Sc5O2 (C2/m) / r2SCAN / volume of the unit cell 238.0 Å³ / number of atoms in the cell 14
LiBeVO4 (Cmcm) / r2SCAN / volume of the unit cell (28 atoms) 273.6 Å³